Calculated properties

| compound | space group | system | theory | remark | result | experiment |
|---|---|---|---|---|---|---|
| WFe2Ni | I-4m2 | (100) surface, 3.6 Å film | HSEsol | - | work function φ 4.52 eV | - |
| C10H7ClN4O7 | P-1 | - | r2SCAN+rVV10 | - | computed direct gap Eg^dir 2.85 eV | - |
| ordered Sr₀.₂Ca₀.₈Te | #139 | - | r2SCAN+rVV10 and r2SCAN | - | Frohlich coupling strength for holes 1.33; binding energy E_pol of a hole polaron 35 meV; polaron-renormalised hole mass 0.67 m_e; mean LO phonon frequency ωLO 26 meV | - |
| Cu₂CdSiTe₄ | #39 | - | PBEsol+D3(BJ) | doubtful: the gap is so narrow that the bands may be inverted | conduction-band effective mass 0.34 m_e | - |
| Ti₂V₃Cu | #166 | - | HSE06 hybrid DFT | without LO-TO splitting | highest phonon wavenumber at q = 0 (without LO–TO splitting) 345 cm⁻¹ | - |
| Ta₆W₅Ru | #71 | neutral vacancy on the W sublattice (site 1 of 3), cell size N_atoms = 24 | r2SCAN meta-GGA | - | mean radial displacement of the defect's first coordination shell (positive outward) -0.059 Å; maximum displacement of a host atom from its unrelaxed position 0.068 Å | - |
| PtRu | #166 | in the PtCu lattice | DFT-LDA | - | N(E) within ~0.2 eV of EF 1.125 states/eV per atom; mean Fermi speed 5.461 10⁵ m/s | - |
| Ce₂Ir₄GeSi₃ | #115 | - | r2SCAN meta-GGA | - | magnetic moment per atom 0.00 Bohr magnetons per atom | - |
| MoIr₇ | #225 | - | r2SCAN meta-GGA | - | V/N 14.3 Å³/atom | - |
| Sc₃Rh₂Pd | #123 | - | r2SCAN meta-GGA | - | elastic tensor component C11 216 GPa; elastic tensor component C12 88.2 GPa; elastic tensor component C13 114 GPa; elastic tensor component C33 188 GPa; elastic tensor component C44 54.0 GPa; elastic tensor component C66 47.1 GPa | - |
| SiO₂ | #182 | ε_[0001] = -0.8%, uniaxial | r2SCAN meta-GGA | - | conduction-band effective mass 0.57 m_e | SiO2 (amorphous): electron mass = 0.5 m_e (film, tunnelling effective mass, thermally grown thin oxide, Fowler-Nordheim tunnelling) |
| AuAgIn₄ | #123 | - | GGA-PBEsol | - | bulk modulus B0 62 GPa | - |